Simulation summary

According to r2SCAN meta-GGA, CoSi₆₄ (R3̄m, No. 166) has a mean Co Bader volume of 13.7 Å^3 and a mean Si Bader volume of 20.0 Å^3.
According to r2SCAN meta-GGA, Ag₇SbSe₆ (R3, No. 146) has an Ag 4d partial density of states at the Fermi level per eV per Ag atom of 0.030, a Sb 5s partial density of states at the Fermi level per eV per Sb atom of 0.007, a Sb 5p partial density of states at the Fermi level per eV per Sb atom of 0.006 and a Se 4p partial density of states at the Fermi level per eV per Se atom of 0.12.
At the rMS-RPBEl level, CoFeV₂ (P4/mmm, No. 123) shows a net spin moment of 0.67 μ_B/atom.
At the r2SCAN meta-GGA level, Sr2Ca6Au (Fm-3m) shows a principal component of the electric field gradient at the strontium site of 0.00 ×10²¹ V/m² and a principal component of the electric field gradient at the gold site of 0.00 ×10²¹ V/m².
According to AM05, BaMgRu2O8 (I-4) has a mean density of states in a window of roughly ±0.4 eV centred on EF of 0.542 states/eV per atom, a spin polarisation near the Fermi level of 5.38 % and a maximum spin magnetic moment on a single atom of 0.875 Bohr magnetons.
At the r²SCAN with HSE06 band edges level, interstitial Cr in Dy2O3 (Ia-3) (in the growth that favours it most) (remark: further charges may be stable) shows an E_f(q = 0, EF = E_VBM) of 5.05 eV.
At the r²SCAN+rVV10 with HSE06 band edges level, the FeBO₃(101̄1) [R3̄c]/Al₂O₃(011̄2) [R3̄c] heterointerface, lattice match 2 shows an Ev(FeBO₃) - Ev(Al₂O₃) of 0.691 eV and an Ec(FeBO₃) - Ec(Al₂O₃) of -3.77 eV.
According to r2SCAN meta-GGA, SnPtCa (P6̄2m, No. 189) has an average QTAIM charge of Ca of 1.39 e, an average QTAIM charge of Pt of -1.54 e and an average QTAIM charge of Sn of 0.14 e.
According to MACE-MPA-0 (machine-learned potential), Ge₆Se₅Te (C2/m, No. 12) (-2% biaxial strain in the (010) plane) has an atomic volume of 23.1 Å³/atom.
At the r²SCAN+rVV10 level, Ca(111) [Fm3̄m] grown on Cu₂CdSiSe₄(010) [Pmn2₁] (remark: this method failed a lab check: work of separation) shows a work of separation of 1.59 J/m^2.
According to MACE-MPA-0 (machine-learned potential), CuZn₇O₈ (P4/mmm, No. 123) has a bulk modulus B0 of 180 GPa.
According to r²SCAN+rVV10, cubic perovskite cesium cadmium bromide has a principal component of the electric field gradient at the cesium site of 0.00 ×10²¹ V/m², a principal component of the electric field gradient at the cadmium site of 0.00 ×10²¹ V/m², a principal component of the electric field gradient at the bromine site of 27.7 ×10²¹ V/m², a bromine electric field gradient (EFG) asymmetry parameter of 0.00, an absolute value of the nuclear quadrupole coupling constant of bromine of 207 MHz and a highest zero-field quadrupole resonance frequency of the Br nuclei of 103 MHz.